r²SCAN+rVV10 gives YLuCl<sub>6</sub> (C2) a net magnetic moment of 0.00 μB/formula unit.
r²SCAN+U gives FeKO<sub>2</sub> (Immm) a magnetic moment per formula unit of 0.00 μB.